First-principles data

La₂Co₄InGa₃ in P-4m2 | MACE-MPA-0 (machine-learned potential) | unit cell volume (10 atoms): 181.9 Å³